DFT results

formula  space group  case  theory  Sommerfeld constant [mJ/(mol K²)]
IrRhZnAl  F-43m  (110) surface, 4.2 Å film  PBEsol+DMFT  7.900
Nb-Cr-Fe compound Nb2CrFe3  #194  -  PBEsol+DMFT  38.292
calcium cobalt copper boride (CaCo3CuB)  #191  +1.5% equibiaxial strain in (0001), other strain components zero  PBEsol+DMFT  47.976
yttrium chromium boride (Y2Cr2B3)  #12  -  PBEsol+DMFT  13.125
iron nickel phosphide (FeNiP)  #189  -  PBEsol+DMFT  26.748
strontium palladium nickel antimonide (SrPdNiSb2)  #129  -  PBEsol+DMFT  8.350
W-Co compound W2Co  #63  -  PBEsol+DMFT  5.298
V-W-Sn compound VWSn  #139  (110) slab, film thickness 6.7 Å  PBEsol+DMFT  22.254
Nb-Fe-Rh compound Nb3FeRh2  #123  -  PBEsol+DMFT  21.270
Ti-Hf-Al compound Ti6HfAl  #187  -  PBEsol+DMFT  21.216
lanthanum nickel antimonide (LaNiSb2)  #129  -  PBEsol+DMFT  7.088
Ti-Mn-Fe compound Ti2MnFe  #123  (110) slab, film thickness 4.1 Å  PBEsol+DMFT  50.36